Formula  Symmetry  Method  Remark  Result
Pb4MgSe5  C2/m  r2SCAN+rVV10  -  total spin moment per formula unit 0.00 μB
Pb5Sn5Se9S  Cm  vdW-DF3-opt2  -  magnetic moment 0.00 μB per formula unit
Er7Ni2Te2  Imm2  DFT (r2SCAN)  4f moments left out  net magnetic moment per formula unit 0.46 μB
Co5O8  P-3m1  r2SCAN+U+rVV10  the magnetic order is undecided  total spin moment per formula unit 1.67 μB
Ca5Cu2Ga2As4S2  P63mc  r2SCAN+rVV10  -  magnetic moment 0.00 μB per formula unit
LiBa4N3  R3m  rev-vdW-DF2  -  total spin moment 0.00 μB/formula unit
Mg38O38S3  P2  r2SCAN+rVV10  -  net moment 0.00 μB/formula unit
Zr3Si2  P4/mbm  DFT (r2SCAN)  -  net magnetic moment 0.00 μB/formula unit
NbBr4 (niobium tetrabromide)  C2/m  PBE+D3  -  total spin moment per formula unit 0.00 μB
CsGdZnTe3  Cmcm  AM05  in its own antiferromagnetic order  net moment 0.00 μB/formula unit
CeCoIn5  P4/mmm  vdW-DF-cx  -  total spin moment 0.86 μB per formula unit
In5As3S3  Cm  r2SCAN+rVV10  -  total spin moment 0.00 μB per formula unit
TlYSn2S4  R-3m  DFT (r2SCAN)  -  magnetic moment per formula unit 0.00 μB
Li2AuP  Cmcm  r2SCAN+rVV10  -  total spin moment 0.00 μB per formula unit
Cs2AgNi3F12  R-3m  PBE+U  another spin order may be lower  magnetic moment per formula unit 3.17 μB
PdTe (palladium monotelluride)  Fm-3m  DFT (PBEsol)  -  magnetic moment per formula unit 0.00 μB
Pr2CuNi3B4  C222  r2SCAN+SOC  another spin order may be lower  total magnetic moment 5.23 μB/formula unit
KMgRhF6  Pna21  rev-vdW-DF2  -  total magnetic moment per formula unit 0.00 μB
NaLiCuAl4Si2  I4mm  DFT (r2SCAN)  -  total magnetic moment 0.00 μB/formula unit
Mg4Te3Se  P-4m2  HSE06+D3  -  net moment per formula unit 0.00 μB
MnGaSi  I4mm  DFT (r2SCAN)  -  magnetic moment per formula unit 0.00 μB
LaAlGeH  P3m1  DFT (PBEsol)  -  magnetic moment 0.00 μB per formula unit
MgP2  Pna21  DFT (r2SCAN)  -  net moment per formula unit 0.00 μB
Ba2CuWO6  I4/mmm  DFT (r2SCAN)  -  net moment per formula unit 0.00 μB
AlGeTe3  C2/m  r2SCAN+D4  -  magnetic moment per formula unit 0.00 μB
MnGa2Sn6  P-62m  DFT (PBEsol)  not the ground state  total spin moment 2.25 μB/formula unit
Co3Al  Fm-3m  DFT (r2SCAN)  -  total spin moment 4.91 μB per formula unit
NiMnWO6  P42nm  r2SCAN+U  -  magnetic moment 0.00 μB/formula unit
Hf2TiPd  P4/mmm  DFT (r2SCAN)  -  magnetic moment 0.00 μB per formula unit
SnGeSi2  I-42d  r2SCAN+rVV10  -  magnetic moment 0.00 μB/formula unit
Ti2CoIr2CuGa2  P-4m2  DFT (PBEsol)  other calculations of this phase find no net moment  magnetic moment 1.22 μB per formula unit
Hf2Zr5InC6Sb  P3m1  DFT (r2SCAN)  -  total magnetic moment 0.00 μB/formula unit